Calculated properties

CaSb in R3m | DFT-PBEsol | unit cell volume (hexagonal axes, Z = 6) 381.9 Å³
LuYLi2S4 in I-4m2, no. 119 | WC | unit cell volume (16 atoms) 310.6 Å³ | volume per atom 19.41 Å³
Zn5MgO6 in Cm, no. 8 | rigid-ion Morse (force field) | cell volume (Z = 2) 280.8 Å³ | volume per atom 11.70 Å³
Zr2CN in P-1, no. 2 | SevenNet-0 (machine-learned potential) | unit cell volume (Z = 2) 102.0 Å³
AlInY2N4 in C2/m, no. 12 | DFT (r2SCAN) | conventional cell volume 200.5 Å³ | number of atoms in the cell 16
Al4P3Sb in Cm, no. 8 | DFT-PBE | conventional cell volume 366.6 Å³ | number of atoms in the cell 16 | volume per atom 22.91 Å³
W12NbTa in Cmmm, no. 65 | DFT-PBE | unit cell volume 458.3 Å³ | number of formula units Z 2
Ga2Mn2Yb in I4/mmm, no. 139 | MACE-MPA-0 (machine-learned potential) (remark: not the ground state) | unit cell volume (10 atoms) 181.6 Å³
Ga10PtEu2 in I4/mmm, no. 139 | PBE+U | cell volume 532.7 Å³ | number of formula units Z 2
MoWS2Se2 in P-6m2, no. 187 | rev-vdW-DF2 | cell volume 115.1 Å³ | number of formula units Z 1 | volume per atom 19.19 Å³
La2AsTe in R-3m, no. 166 | r2SCAN+SOC | unit cell volume (hexagonal axes) 383.3 Å³ | number of atoms in the cell 12 | volume per atom 31.94 Å³
MnP3 in Pnma, no. 62 | DFT (r2SCAN) | conventional cell volume (16 atoms) 235.2 Å³
wurtzite CdS in P6_3mc, no. 186 | hybrid DFT (HSE06) | volume of the conventional unit cell 102.0 Å³ | number of atoms in the cell 4 | volume per atom 25.50 Å³
KAuI2 in P63/mmc | DFT (r2SCAN) | volume of the unit cell 438.4 Å³ | number of atoms in the cell 8
MoCs2I3Br3 in Amm2, no. 38 | r2SCAN+rVV10 | volume of the unit cell 1408 Å³ | number of atoms in the cell 36
delta′-Ti2N | DFT (r2SCAN) | unit cell volume (12 atoms) 151.0 Å³
Rb3OI in Pm-3m, no. 221 | DFT (LDA) | unit cell volume (Z = 1) 157.3 Å³
Cu2AsBr in P3m1 | DFT-PBE | unit cell volume (4 atoms) 84.64 Å³
GaZnAu6Ba2 in R-3m, no. 166 | DFT (r2SCAN) | unit cell volume (hexagonal axes) 730.8 Å³ | number of atoms in the cell 30
BaIrO4 in C2/c | optPBE-vdW | conventional cell volume 402.1 Å³ | number of atoms in the cell 24
InCa2N in Cmcm, no. 63 | DFT-PBEsol | cell volume V 341.4 Å³ | number of formula units Z 4
ZnAg2GeTe4 in I-42m, no. 121 | DFT (LDA) | unit cell volume (Z = 2) 462.0 Å³ | volume per atom 28.87 Å³
MoSnS4 in Cm, no. 8 | DFT (LDA) | cell volume 227.5 Å³ | number of atoms in the cell 12
AlCuAg2Sc4 in R-3m, no. 166 | HSE03 | unit cell volume (hexagonal axes, Z = 3) 467.3 Å³ | volume per atom 19.47 Å³
Na2H2S in C2/c, no. 15 | PET-MAD-S 1.6 (machine-learned potential) | conventional cell volume (Z = 4) 290.6 Å³ | volume per atom 14.53 Å³
Mn3SbO6 in P1, no. 1 | r2SCAN+rVV10 | volume of the unit cell 112.4 Å³ | number of formula units Z 1
AlInMg in Imma, no. 74 | DFT-PBEsol | unit cell volume 265.5 Å³ | number of formula units Z 4
VTiMoNbO8 in Cm, no. 8 | DFT (LDA) | unit cell volume 284.4 Å³ | number of atoms in the cell 24
ScKSe2 in C2/c, no. 15 | hybrid DFT (HSE06) | unit cell volume 2070 Å³ | number of formula units Z 16 | volume per atom 32.35 Å³
Os4Cu3O12 in Im-3, no. 204 | DFT (r2SCAN) | cell volume V (38 atoms) 403.2 Å³
ZrSi2 in P6222 | DFT-PBEsol | unit cell volume (Z = 3) 146.4 Å³
ZnSc2Si3 in Fmmm, no. 69 | DFT (r2SCAN) | volume of the conventional unit cell (48 atoms) 803.0 Å³